Mg2Cu (space group P6222), +1% uniaxial strain along [1-100] by DFT (PBEsol) -> electronic density of states near the Fermi level (within about 0.4 eV) 0.329 states/eV per atom, total energy per atom referenced to zero strain 0.328 meV/atom, σ_uniaxial (tensile > 0) 0.705 GPa